Simulation summary

* Ba8RhPtAg2 (P2/m), neutral Ag vacancy, 24-atom cell: DFT-r2SCAN mean outward relaxation of the nearest neighbours around the defect 0.004 Å, maximum host-atom displacement 0.059 Å
* tetragonal Pt12 Ta1 Y3 (P4/mmm), neutral Pt on the Y site (site 2 of 2), 32 atoms per supercell: DFT-r2SCAN mean outward relaxation of the nearest neighbours around the defect -0.041 Å, maximum host-atom displacement 0.124 Å
* tetragonal Ca1 Pd3 Sb4 Sr2 (P-4m2), neutral vacancy on the Sb sublattice (site 3 of 3), 30 atoms per supercell: DFT-r2SCAN mean outward relaxation of the nearest neighbours around the defect -0.006 Å, maximum host-atom displacement 0.472 Å
* orthorhombic F7 I1 Pb4 (Cmcm), neutral vacancy on the Pb sublattice (11-fold site), 24 atoms per supercell: DFT-HSE06 (remark: doubtful: the cell's symmetry or starting geometry may have kept it from a lower structure) mean outward relaxation of the nearest neighbours around the defect 0.097 Å, maximum host-atom displacement 0.572 Å
* orthorhombic C6 Si5 Sn1 (Pmm2), neutral C on the Sn site, 72 atoms per supercell: DFT-r2SCAN mean outward relaxation of the nearest neighbours around the defect -0.388 Å, maximum host-atom displacement 0.408 Å
* rhombohedral La1 Y4 (R-3m), neutral vacancy on the La sublattice, 35 atoms per supercell: DFT-r2SCAN mean outward relaxation of the nearest neighbours around the defect 0.033 Å, maximum host-atom displacement 0.035 Å